We ran r2SCAN meta-GGA on cubic Tb₄Al₁₃ (space group Im3̄m, no. 229) and found that its cell volume is 662.7 Å³ and its number of atoms in the cell is 34. When V3CS2 (space group R-3m) is calculated with DFT (PBEsol), the conventional cell volume (hexagonal axes) is 206.8 Å³, the number of formula units Z is 3 and the volume per atom is 11.49 Å³. When monoclinic La₆PS₅ (space group C2/m, no. 12) is calculated with r2SCAN meta-GGA, the unit-cell volume (24 atoms) is 620.7 Å³. We ran DFT-LDA on cubic ScPtBi (space group F4̄3m, no. 216) and found that its cell volume is 262.4 Å³, its number of atoms in the cell is 12 and its volume per atom is 21.87 Å³.